Calculated properties

[LDA] tetragonal Li₂TlCl₃ in P4̄m2: hole mass (harmonic mean over directions) = 1.450 m_e
[GLLB-SC] orthorhombic barium platinate (BaPtO₃) in Cmcm: hole mass (harmonic mean over directions) = 1.912 m_e
[LMBJ] triclinic C₄H₈N₃O₄P in P1 (remark: doubtful): hole mass (harmonic mean over directions) = 7.418 m_e
[GGA-PBEsol] CaFeOTe in P21/m: hole mass (harmonic mean over directions) = 1.853 m_e, shear modulus (Hill average) = 29.33 GPa, Young's modulus (Hill average) = 74.96 GPa, highest zone-centre vibration of the computed cell = 532.1 cm⁻¹, Poisson's ratio (Hill average) = 0.278, longitudinal speed of sound in a polycrystal = 4.304 km/s
[PBEsol+D3] CsRbBr2Cl4 in R-3m, 1 + 1 superlattice: hole mass (harmonic mean over directions) = 1.801 m_e
[r²SCAN] rhombohedral YAgSe₂ in R3̄m (remark: doubtful): hole mass (harmonic mean over directions) = 0.328 m_e
[r²SCAN-L] tetragonal AgInSiSe₄ in I4̄: hole mass (harmonic mean over directions) = 1.138 m_e
[MS1] orthorhombic SrLuAuS₃ in Cmcm: hole mass (harmonic mean over directions) = 0.697 m_e
[LDA] orthorhombic Cd₂Hg₂ZnTe₅ in Imm2: hole mass (harmonic mean over directions) = 0.078 m_e
[r²SCAN] orthorhombic ScPb₂TaO₆ in Amm2: hole mass (harmonic mean over directions) = 0.616 m_e
[GGA-PBEsol] tetragonal Ca₄AsPO in I4mm (remark: doubtful: two programs disagree under PBEsol): hole mass (harmonic mean over directions) = 0.372 m_e
[r²SCAN] SrAg2Se2 in C2/c: hole mass (harmonic mean over directions) = 0.678 m_e
[v2-sregTM] LiIrS2 in P63/mmc: hole mass (harmonic mean over directions) = 1.226 m_e
[r²SCAN] monoclinic Ca₅B₃O₉F in Cm, strained +6.75% in shear between [100] and [010] (remark: doubtful): hole mass (harmonic mean over directions) = 6.652 m_e
[HSE] monoclinic strontium peroxide (SrO₂) in C2/c, strained +1.5% in shear between [010] and [001] (remark: doubtful: the differences between the cells may be largely numerical noise or rounding): hole mass (harmonic mean over directions) = 1.608 m_e
[r²SCAN-L] rhombohedral LiAg₂PCl₆ in R3 (remark: doubtful): hole mass (harmonic mean over directions) = 1.738 m_e